Within DFT (r2SCAN), Fe₄TaTi (space group No. 164) is found to have a shear elastic modulus of 92.3 GPa, a Young's modulus E of 233 GPa, a Poisson's ratio of 0.26, a calculated density of 9.34 g cm⁻³, a K of 165 GPa and an elastic anisotropy (universal index) of 0.15.
Within DFT (r2SCAN), CdAg₂O₄ (space group No. 141) is found to have a distance to the convex hull of 117 meV per atom, a cohesive energy of 2.95 eV atom⁻¹ and a calculated density of 6.47 g cm⁻³.
Nitrogen replacing tellurium (N_{Te}) in ordered BeTe₀.₅S₀.₅ (space group No. 122) (under the most favorable growth conditions for the defect) was studied in r2SCAN with HSE06 band edges, where its formation energy in the 0 charge state with the Fermi level at the valence band maximum equals 3.15 eV and its formation energy in the -1 charge state with the Fermi level at the valence band maximum equals 3.28 eV.
Within DFT (r2SCAN), ZnRuFeTa (space group No. 216) is found to have a minimum iron–zinc bond distance d_min of 2.63 Å, a minimum tantalum–iron bond distance d_min of 2.63 Å and a minimum tantalum–ruthenium bond distance d_min of 2.63 Å.
Ti₂ScN₃ (space group No. 71) was studied in anisotropic Eliashberg theory in r2SCAN, where its superconducting transition temperature from anisotropic Eliashberg theory with the r2SCAN functional equals 4.7 K.
Arsenic dissolved at low concentration in tetragonal perovskite SRO (space group No. 140) was studied in DFT (r2SCAN) (remark: it replaces Ru), where its solution energy at the solubility limit equals 2.04 eV and its ΔV equals -4.2 Å³ per solute atom.
Within r2SCAN shifted to the HSE06 gap, SnEuSi₃O₉ (space group No. 188) is found to have a calculated absorption onset relative to the band gap of 0.09 eV, a direct absorption onset at α = 10 μm⁻¹ of 5.41 eV, a coefficient of direct absorption for 589 nm light of 0.00 per μm and a maximum theoretical PV efficiency for a 0.5-micrometer-thick absorber (direct absorption only) of 14.2 %.
Within r2SCAN+rVV10, Ca(SH)₂ (calcium bisulfide) (space group No. 164) is found to have a per-atom electron population of the occupied H(1s) states of 0.5, an occupied H 1s band center relative to the valence band maximum of -4.47 eV, a per-atom electron population of the occupied S(3p) states of 5.0 and an occupied S 3p band center relative to the valence band maximum of -1.76 eV.
VAl₂Sr₃O₉ (space group No. 164) was studied in DFT (r2SCAN), where its main component V_zz of the EFG tensor at Al equals 0.06 ×10²¹ V/m², its aluminum electric field gradient (EFG) asymmetry parameter equals 0.00, its Al quadrupolar coupling magnitude equals 0.211 MHz, its highest NQR transition frequency for Al equals 0.063 MHz, its main component V_zz of the EFG tensor at V equals 0.08 ×10²¹ V/m² and its vanadium electric field gradient (EFG) asymmetry parameter equals 0.00.
Within DFT (r2SCAN), SrLa3Ru (space group Pm-3m) is found to have a main component V_zz of the EFG tensor at Sr of 0.00 ×10²¹ V/m², a main component V_zz of the EFG tensor at La of -0.83 ×10²¹ V/m², a lanthanum electric field gradient (EFG) asymmetry parameter of 0.00, a La quadrupolar coupling magnitude of 4.13 MHz, a highest NQR transition frequency for La of 0.886 MHz and a main component V_zz of the EFG tensor at Ru of 0.00 ×10²¹ V/m².
Within DFT (r2SCAN), Al₄Co₂Mn (01-15) (space group No. 166) is found to have an E_surf of 2.01 J/m^2.
Within RPA on RPBE's orbitals, for r2SCAN+rVV10's lowest face, SnY₂Sb (space group No. 63) is found to have a RPA surface energy of 0.79 J/m^2.
In6Bi3Te2Se (space group C2/m) was studied in TPSS (remark: doubtful: it includes the strain energy of another functional's geometry), where its E_form equals -0.14 eV atom⁻¹.
Within r2SCAN+rVV10, Mn5GePo3 (space group P4/nmm) is found to have a maximum local magnetic moment of 4.23 Bohr magnetons, a magnetization of 0.00 T and an energy advantage of parallel spin alignment over the best alternative arrangement of -329 meV per magnetic atom.
Within r2SCAN+U, FeTlRb₂F₆ (space group No. 14) is found to have a mean Fe spin magnetic moment including the spin polarization it induces of 5 Bohr magnetons.
Within r2SCAN+rVV10, HgAgBrF₂ (space group No. 11) is found to have a CBM effective mass of 0.34 mₑ.
Within r2SCAN+U, CrSc₃O₆ (space group No. 148) (at T = 600 K) is found to have a phonon frequency below which 50% of the heat is carried of 95 cm⁻¹ and a phonon frequency below which 90% of the heat is carried of 241 cm⁻¹.
TaYbBa₂O₆ (space group No. 87) was studied in DFT (r2SCAN), where its magnetization equals 0.079 T.
Ti₄Nb₃ZrGe₄ (space group No. 38) was studied in DFT (r2SCAN), where its calculated density equals 7.034 g cm⁻³, its avg. NN distance r_NN equals 2.669 Å, its unit cell dimension a equals 5.236 Å, its unit-cell edge length b equals 5.235 Å, its c lattice constant equals 14.67 Å and its mean bond length at the Nb site for 5-fold coordination equals 2.712 Å.
CaIr2Si2 (space group Pnma) was studied in r2SCAN, harmonic, where its r2SCAN-calculated lowest optical vibrational frequency at Γ (minus sign for imaginary modes) equals 35 cm⁻¹, its highest q = 0 phonon frequency from the analytic part of the r2SCAN dynamical matrix equals 467 cm⁻¹, its minimum r2SCAN phonon frequency at cell-doubling zone-boundary points (negative if imaginary) equals 28 cm⁻¹, its most negative vibrational frequency with the r2SCAN meta-GGA (0 if all frequencies are real) equals 0 cm⁻¹, its highest frequency in the r²SCAN phonon dispersion equals 467 cm⁻¹ and its avg. phonon freq. (DFT, r2SCAN) equals 219 cm⁻¹.
Ga₂Li₂ScCa (space group No. 164) (+4.5% (0001) biaxial strain) was studied in PET-OMat-S (machine-learned potential) (remark: without LO-TO splitting), where its ω_max(Γ) equals 332 cm⁻¹.
Within revTPSS, BiAuCa₂ (space group No. 225) (-0.75% (001) biaxial strain) is found to have an atomic volume of 26.5 Å3/atom.
Sn₂ZnNa₂S₆ (space group No. 43) was studied in r2SCAN+rVV10, where its elastic stiffness C44 equals 7.7 GPa, its elastic stiffness C55 equals 14.8 GPa and its elastic stiffness C66 equals 14.3 GPa.
Within DFT (r2SCAN), a neutral vacancy on the germanium sublattice (V_{Ge}) (site 1 of 2) in YGe₂TaO₈ (space group No. 119) (supercell size: 36 atoms) is found to have a total magnetization of the cell of 4 Bohr magnetons and a largest single-site spin moment (m_max) of 0.692 Bohr magnetons.
Within HSE06+BSE, moganite (silica) (space group No. 15) (-3% uniaxial strain parallel to [100]) is found to have an exciton binding energy (lowest direct state) of 1.067 eV and a BSE refractive index at 589 nm of 1.612. In the lab, unstrained SiO2 (phase not stated) shows a refractive index of 1.54 (powder, filler pigment). In the lab, unstrained SiO2 (α-quartz, P3121) shows an exciton binding energy of 0.6 eV (single crystal, approximate, absorption edge minus first exciton peak).
Pd₄Zr₃Sb₂As₂ (space group No. 121) was studied in MACE-MPA-0 (machine-learned potential), where its atomic volume equals 21.6 Å3/atom.
Within LDA+SOC, LiYSTe (space group P3m1) is found to have a softest optical mode frequency at q = 0 (negative if unstable) of 100.4 cm⁻¹.
Cu₆ZrY (space group No. 25) was studied in DFT (r2SCAN), where its plasma frequency ω_p equals 3.77 eV, its root-mean-square Fermi velocity equals 3.60 ×10⁵ m/s, its electrical resistivity times electron MFP equals 14.1 ×10⁻¹⁶ Ω m², its smallest intraband plasma frequency equals 3.14 eV, its Drude plasma energy (maximum over directions) equals 4.26 eV and its resistivity–mean free path product along the best axis equals 11.4 ×10⁻¹⁶ Ω m².
In₂BeSe₄ (space group No. 121) (at T = 600 K) was studied in r2SCAN+rVV10, where its percentage ratio of third-order to harmonic forces under classical thermal sampling equals 26, its percentage share of four-phonon interactions in the scattering of heat-conducting phonons equals 17 and its percentage of lattice thermal conductivity from wave-like tunnelling equals 3.
Within DFT (r2SCAN), Ag₂SiAs₂ (space group No. 122) is found to have a bulk modulus K of 78 GPa.
Be2GeSiN4 (space group I-4) (at 300 K) was studied in DFT (r2SCAN), where its ω at 50% κ_ph accumulation (100 nm grains) equals 188 cm⁻¹ and its ω at 90% κ_ph accumulation (100 nm grains) equals 513 cm⁻¹.
Pt₂Pd (101) (space group No. 139) (terminated by half a plane of Pd over Pt) was studied in DFT (r2SCAN), where its work function equals 5.10 eV.